Calculated properties

Within hybrid DFT (HSE06), the strontium copper yttrium selenide SrCuYSe$_3$ [P2$_1$/m] (with the lattice vectors of SrCuBiSe$_3$) is found to have a computed energy band gap of 1.6 eV.
the potassium vanadium oxide K$_4$V$_2$O$_7$ [C2/m] was studied in hybrid DFT (HSE06), where its electronic dielectric constant equals 2.70, its real part of the refractive index equals 1.64, its birefringence equals 0.025, its sub-gap reflectivity R equals 0.059 and its electronic contribution to the polarizability equals 19.5 Å³ per formula unit.
The (001) surface of La$_2$Cu$_3$Ga intermetallic [Fmmm] (terminated by CuGa over 2 Cu) was studied in DFT (r2SCAN), where its work function equals 4.0 eV.
Within r²SCAN with HSE06 band edges, TiNi$_3$ deposited on gallium phosphide (001) (remark: this method failed its lab check) is found to have a Schottky barrier Φ$_n$ of 1.18 eV and a Schottky barrier Φ$_p$ of 1.05 eV.
Within r²SCAN with HSE06 band edges, a magnesium vacancy in magnesium niobium oxide MgNb$_2$O$_6$ [Pbcn] (remark: further charges may be stable) is found to have a (+/2+) charge transition level above the VBM of 1.18 eV and a (+/2+) charge transition level below the CBM of 4.02 eV.
Within r²SCAN+rVV10, C$_{16}$H$_{10}$Br$_{12}$ [P$\bar{1}$] is found to have a second-order elastic constant C$_{45}$ of -0.9 GPa, a second-order elastic constant C$_{46}$ of 0.7 GPa and a second-order elastic constant C$_{56}$ of -0.2 GPa.
Within rVV10, CTe$_2$ [Pbcn] is found to have a computed direct gap E$_g$,dir of 0.671 eV.
Within r²SCAN+rVV10 with HSE06 band edges, a P6$_3$/mmc boron nitride (0001)/P$\bar{3}$m1 BaMg$_2$Bi$_2$(0001) heterostructure is found to have a band offset VBM(film) − VBM(substrate) of -3.61 eV and a band offset CBM(film) − CBM(substrate) of 1.33 eV.